When GaRh₅Zn₆ (Immm) is calculated with r2SCAN meta-GGA, the interband part of Im ε(ω) at a photon energy of 3 eV is 10 and the interband part of Im ε(ω) at a photon energy of 5 eV is 9.2.
When V3WMo (C2/m) is calculated with r2SCAN meta-GGA, the electronic density of states N(EF) with SO coupling is 1.01 per eV per atom.
When GeNi₅Sc₆ (Cmmm) is calculated with r2SCAN meta-GGA, the interband part of Im ε(ω) at a photon energy of 3 eV is 13 and the interband part of Im ε(ω) at a photon energy of 5 eV is 10.
We ran the study of a defect (r2SCAN+rVV10, along one configuration coordinate) on lead at the tin position (PbSn) in F₇OPSn (Pbca) and found that its full width at half maximum of the defect emission at 300 K is 0.84 eV and its Huang–Rhys parameter S of the defect center is 51.1.
We ran HSE06 with spin–orbit coupling on Bi₂MgSr₂ (Cmc2₁) and found that its ratio of c-axis electrical conductivity to relaxation time at 300 K without doping is 9.9e-05 ×10¹⁸ per Ω m s, its ratio of c-axis electrical conductivity to relaxation time at 600 K without doping is 0.023 ×10¹⁸ per Ω m s and its ratio of c-axis electrical conductivity to relaxation time at 900 K without doping is 0.19 ×10¹⁸ per Ω m s.
When a silicon vacancy (VSi) in benitoite-type BaO₉Si₃Sn is calculated with r2SCAN with HSE06 band edges, the full width at half maximum of the emission band at 300 K for hole capture at charge -2 is 0.69 eV.
We ran r2SCAN+rVV10 on Ge2Te3 (P-31m) and found that its elastic constant C11 is 76.3 GPa, its elastic constant C12 is 31.6 GPa, its elastic constant C13 is 15.0 GPa, its elastic constant C33 is 37.3 GPa, its elastic constant C44 is 7.3 GPa and its elastic constant C15 is 4.5 GPa.
We ran r2SCAN meta-GGA on antiperovskite CLa₃Pb and found that its small-sphere absorption in water over the 400–700 nm range is 14 μm²/μm³ and its small-sphere absorption in water over the 700–1350 nm range is 6.8 μm²/μm³.
When Bi₂Cl₉CsRb₂ (P3̄m1) is calculated with r2SCAN shifted to the HSE06 gap with spin–orbit coupling, the ordinary refractive index at 589 nm is 2.05 and the refractive index along the c axis at 589 nm is 2.07.
When LaPdCrO6 (P-31c) is calculated with HSE06 hybrid DFT, the theoretical Eg is 1.82 eV.
We ran MN15-L on Mg2CdZnO4 (Cmmm) and found that its theoretical Eg is 1.53 eV.
When La2Ir3Ge5 (Ibam) is calculated with r2SCAN meta-GGA, the reflectance at 450 nm is 44 %, the reflectance at 550 nm is 45 %, the reflectance at 633 nm is 44 % and the reflectance at 650 nm is 44 %.